Sm2MnSbO7 (space group Imma); r2SCAN+U; unit cell volume: 557.9 Å³; number of formula units Z: 4
Al3(BO3)2F3 (space group R32); DFT (r2SCAN); unit cell volume (hexagonal axes): 358.7 Å³; number of atoms in the cell: 42
GeAsTe (space group R3m); DFT (r2SCAN); unit cell volume (hexagonal axes): 467.8 Å³; number of formula units Z: 6
Sc2SnSe (space group R-3m); MACE-MPA-0 (machine-learned potential); unit cell volume (hexagonal axes): 271.2 Å³; number of formula units Z: 3
Sc3Mo4 (space group I4/mmm); DFT (r2SCAN); unit cell volume: 261.6 Å³; number of formula units Z: 2; volume per atom: 18.68 Å³
Sc4SnB2Se (space group P-6m2); DFT (LDA); unit cell volume (Z = 1): 140.6 Å³; volume per atom: 17.57 Å³
ZrTiSi2 (space group Pmc2_1); PET-OMAD-S (machine-learned potential); unit cell volume: 128.1 Å³; number of formula units Z: 2
Hf2Mn3Ge (space group R-3m); DFT (r2SCAN); unit cell volume (hexagonal axes, Z = 3): 283.5 Å³